Computed values

Crystal	Symmetry	Theory	Unit cell volume (hexagonal axes) [Å³]	Number of formula units Z
Ba$_2$Ag$_{17}$	R$\bar{3}$m	r2SCAN+rVV10	1151	3